Computed values

Compound	Symmetry	System	Theory	Remark	Result
ordered Hf0.5Ti0.5N	P4/mmm, tetragonal	-	r2SCAN	-	electric field gradient V_zz at Hf -2.02 ×10²¹ V/m²; EFG asymmetry (Hf) 0.00; magnitude of the Hf quadrupole coupling constant 165 MHz; highest ν_NQR(Hf) 35.3 MHz; electric field gradient V_zz at Ti -0.49 ×10²¹ V/m²; EFG asymmetry (Ti) 0.00
CsCu2ICl2	P21/m, monoclinic	-	r2SCAN+rVV10 shifted to the HSE06 gap	-	n (λ = 589 nm, E at 47° to c) 1.95; refractive index along the b axis at 589 nm 1.98; index of refraction at 26° to the a-axis for a wavelength of 589 nm 2.01
SbS2	C2/m	-	r2SCAN+rVV10	-	electron affinity of the monolayer 3.86 eV; monolayer thickness excluding van der Waals radii 2.91 angstrom; bulk interlayer spacing 4.80 angstrom; min. interlayer contact length 3.37 angstrom
Ag5SbO4	C2/m, monoclinic	-	r2SCAN	-	worst-axis resistivity scaling figure of merit ρ_0 × λ 103 ×10⁻¹⁶ Ω m²
zircon-type ScVO4	I41/amd	interstitial H	DD-RSH-CAM	further charges may be stable	FWHM at 300 K of the luminescence from hole capture by a centre of charge 0 0.85 eV
Ag3PdF7	Cm	-	r2SCAN	-	average Ag Bader charge 0.85 e; average Pd Bader charge 1.79 e; average F Bader charge -0.62 e
ZnZr2Ti	P4/mmm, tetragonal	-	PET-MAD-S 1.6 (machine-learned potential)	-	lowest zone-centre optic mode frequency (negative when imaginary) 123.5 cm-1
RbSmTe2	R-3m, rhombohedral	-	r2SCAN+rVV10	-	F_vib(50 K) 15 meV/atom; F_vib(100 K) 7 meV/atom; F_vib(200 K) -25 meV/atom; F_vib(298 K) -69 meV/atom; F_vib(600 K) -249 meV/atom; F_vib(1000 K) -548 meV/atom